Calculated properties

Al10Pd2La (Fmmm, no. 69); MS2; atomic volume: 17.1 Å3/atom
CuGePS (R3m), holes; HSE06+SOC; S (900 K, doping 1e+18 cm⁻³): -75 uV/K; S (900 K, doping 1e+19 cm⁻³): 358 uV/K; S (900 K, doping 1e+20 cm⁻³): 259 uV/K; S (900 K, doping 1e+21 cm⁻³): 102 uV/K